Simulation summary

monoclinic Hf1 Te4 Ti2 [C2/m, #12] by DFT-r2SCAN → average spin moment per Ti atom including induced moments 0.89 μ_B